Computed values

RhPd7 [Fm-3m] by DFT-PBE -> magnetic moment 0.00 μB/formula unit
Ag3PSe4 [Pmn21] by hybrid DFT (HSE06) -> magnetic moment 0.00 μB/formula unit
Pb2GeTeSe2 [P3m1] by r2SCAN+rVV10 -> magnetic moment 0.00 μB/formula unit
intermetallic Fe2Ni2Al [No. 166] by optB86b-vdW (remark: another spin order may be lower) -> magnetic moment 5.51 μB/formula unit
lithium aluminum tungsten nitride LiAlW2N4 [No. 58] by DFT (r2SCAN) -> magnetic moment 0.00 μB/formula unit
Ba8GdZrTi5TaO24 [No. 8] by DFT (r2SCAN) (remark: the magnetic order is undecided) -> magnetic moment 7.00 μB/formula unit
intermetallic ReIrAl3 [No. 141] by revTPSS -> magnetic moment 0.00 μB/formula unit
intermetallic TiMnPtZn [No. 119] by DFT-PBEsol -> magnetic moment 0.00 μB/formula unit
Si(NH3)H3I [P21/m] by PBE+D3 -> magnetic moment 0.00 μB/formula unit
BiB2Se6 [No. 13] by r2SCAN+rVV10 -> magnetic moment 0.00 μB/formula unit
Ti4AuAlC2 [P-6m2] by DFT (r2SCAN) -> magnetic moment 0.4 μB/formula unit
sodium lutetium iodide Na3LuI6 [No. 163] by r2SCAN+rVV10 -> magnetic moment 0.00 μB/formula unit
La13CoPdBi10Te3 [R3] by DFT (r2SCAN) (remark: the magnetic order is undecided) -> magnetic moment 0.00 μB/formula unit
Fe2CoPt [P4/mmm] by DFT (r2SCAN) -> magnetic moment 8.49 μB/formula unit
intermetallic Rh2CoNiAl4 [No. 123] by r2SCAN+rVV10 -> magnetic moment 0.40 μB/formula unit
intermetallic MnCoSn [No. 107] by PBEsol+SOC (remark: another spin order may be lower) -> magnetic moment 4.55 μB/formula unit
L12 TiCo3 [No. 221] by DFT (LDA) -> magnetic moment 0.00 μB/formula unit
Ba16Zr3Ti12RuO48 [No. 1] by HSEsol (remark: the magnetic order is undecided) -> magnetic moment 2.00 μB/formula unit
NaMgAlIrO6 [No. 149] by r2SCAN+rVV10 (remark: the magnetic order is undecided) -> magnetic moment 0.00 μB/formula unit
intermetallic LiInSn2 [No. 96] by DFT (r2SCAN) -> magnetic moment 0.00 μB/formula unit
intermetallic Nb2FePd [No. 123] by DFT (r2SCAN) -> magnetic moment 1.45 μB/formula unit
TiV2NbO8 [Cmmm] by DFT-PBE (remark: another spin order may be lower) -> magnetic moment 2.99 μB/formula unit
intermetallic Sc8PtSn2 [No. 12] by DFT (r2SCAN) -> magnetic moment 0.00 μB/formula unit
vanadium platinum telluride VPtTe4 [No. 10] by DFT (LDA) (remark: other calculations of this phase find no net moment) -> magnetic moment 1.51 μB/formula unit